First-principles data

| formula | space group | case | functional | remark | result |
|---|---|---|---|---|---|
| F6 Ti1 U1 | Immm, #71 | - | r2SCAN+U | - | mean Bader effective charge Q_B of U 2.46 e; mean Bader effective charge Q_B of Ti 2.22 e; mean Bader effective charge Q_B of F -0.78 e |
| O5 Si1 V1 Zn1 | P-1, #2 | - | r2SCAN+U | - | shear modulus μ 68.3 GPa; tensile modulus 175 GPa; Poisson's ratio 0.28; mass per unit volume 4.29 g/cc; incompressibility K 128 GPa; universal anisotropic index 1.3 |
| Br4 Na1 Sb1 | C2/c, #15 | - | r2SCAN+rVV10 | - | electric field gradient (EFG) V_zz at sodium nuclei -0.36 ×10²¹ V/m²; EFG asymmetry parameter η at the Na site 0.86; magnitude of C_Q(Na) 0.909 MHz; max. NQR freq. (Na) 0.508 MHz; electric field gradient (EFG) V_zz at antimony nuclei 11.9 ×10²¹ V/m²; EFG asymmetry parameter η at the Sb site 0.94 |
| Pd6AgBi2 | C2/m | - | r2SCAN | - | intraband plasma frequency 4.23 eV; rms electron group velocity at E_F 5.50 ×10⁵ m/s; ρ_0λ product 16.2 ×10⁻¹⁶ Ω m²; min. plasma freq. 3.62 eV; maximum plasma frequency 4.79 eV; electrical resistivity times electron mean free path (ρ·λ) for transport along the best axis 13.0 ×10⁻¹⁶ Ω m² |
| Br1 Cr1 Se1 | Pmmn, #59 | 2D slab, layer count 1 | r2SCAN+rVV10 | - | energy of cleavage 0.25 J m-2 |
| Cd4Te3S | Pmm2 | at 300 K | r2SCAN+rVV10 | - | phonon frequency at 50% of cumulative κ_lat (grain size 100 nm) 30 cm-1; phonon frequency at 90% of cumulative κ_lat (grain size 100 nm) 84 cm-1 |
| Ti2Sb | Pnma | - | r2SCAN | - | unscreened plasma energy of the conduction electrons 2.69 eV; minimum Drude plasma frequency over polarization directions 2.37 eV; energy of the lowest plasmon mode 17.55 eV; total solar absorptance of an opaque surface 46 %; luminous transmittance T_lum for a 10 nm thin film 25 %; spectral width of the hyperbolic regime 0.00 eV |
| Ta2 V3 | Fmmm, #69 | under 8 GPa | PBEsol | - | DOS within ~0.2 eV of E_F 1.286 states/eV per atom |
| C2 Cr1 Ti1(0001) surface | P6_3/mmc, #194 | outermost layer half a plane of Ti, subsurface C | r2SCAN | - | surface energy 4.05 J m-2 |
| Co2 Rh1 W1 | Amm2, #38 | - | r2SCAN | - | largest sphere-integrated spin magnetic moment 1.47 μB |
| La3 Si5 Y2 | Cmcm, #63 | - | r2SCAN | - | decomposition energy (negative if stable) 9 meV atom⁻¹; total density of states (TDOS) at E_F 0.61 per eV per atom |
| Al6 Cu7 In1 O14 | R-3, #148 | - | r2SCAN | - | electronic dielectric permittivity ε_el (r2SCAN meta-GGA) 5.18 |
| As2 Pd7 Sb1 | I4/mmm, #139 | - | r2SCAN | - | absorption cross section per unit volume of a small sphere in water from 400 to 700 nm 22 μm²/μm³; absorption cross section per unit volume of a small sphere in water from 700 to 1350 nm 5.8 μm²/μm³ |
| Al1 La2 Mn1 S6 | P2_1/c, #14 | - | r2SCAN | - | elastic stiffness constant C44 48.4 GPa; elastic stiffness constant C55 40.3 GPa; elastic stiffness constant C66 36.3 GPa; elastic stiffness constant C15 -1.9 GPa; elastic stiffness constant C25 -1.1 GPa; elastic stiffness constant C35 -6.9 GPa |
| Co1 Pt6 W1 | Fmmm, #69 | - | PBEsol | - | magnetic moment per atom 0.26 μB/atom |
| N2 Sr1 Ti1 | P4/nmm, #129 | - | r2SCAN | without LO-TO splitting | highest-frequency Γ mode without LO–TO splitting 827 cm-1 |
| Al5 Ta1 Ti2 | I4/mmm, #139 | - | r2SCAN | metallic, and in good metals electrons carry most of the heat | B/G ratio 1.57; v_l 6.68 km/s; shear sound velocity 3.92 km/s; average elastic wave velocity v_m 4.35 km/s; characteristic Debye temperature Θ 515 K; minimum phonon thermal conductivity 1.3 W/(m·K) |
| Al1 Ca1 Ni2 | P6_3/mmc, #194 | - | r2SCAN | - | mean Bader effective charge Q_B of Ca 1.38 e; mean Bader effective charge Q_B of Ni -1.44 e; mean Bader effective charge Q_B of Al 1.49 e |
| CsUOsO6 | Imma | - | r2SCAN shifted to the HSE06 gap | - | refractive index at 589 nm for light polarized along a 5.76; refractive index n along [010] at λ = 589 nm 2.61; index of refraction for c-polarized light (589 nm) 2.85 |
| Al1 Ga1 O3 | R32, #155 | - | r2SCAN | - | magnitude of C_Q(Al) 1.89 MHz; max. NQR freq. (Al) 0.568 MHz |
| ordered Sn0.125Ge0.625Si0.25 | R3m, #160 | - | HSE12 | - | computed min. direct gap 0.802 eV |
| L10 CrPt | - | - | r2SCAN | - | wavelength of the reflectance dip 640 nm; reflectivity at the dip wavelength 48 % |
| TaRh5In4 | P4/mmm | - | r2SCAN | - | elastic stiffness constant C11 227 GPa; elastic stiffness constant C12 111 GPa; elastic stiffness constant C13 154 GPa; elastic stiffness constant C33 221 GPa; elastic stiffness constant C44 84.7 GPa; elastic stiffness constant C66 70.1 GPa |
| NaMgCuH4 | P21/m | - | r2SCAN | - | n(Cu 3d) per atom summed over filled states 9.8; mean energy of the filled copper 3d states measured from the valence band edge -2.48 eV; n(H 1s) per atom summed over filled states 1.5; mean energy of the filled hydrogen 1s states measured from the valence band edge -3.65 eV |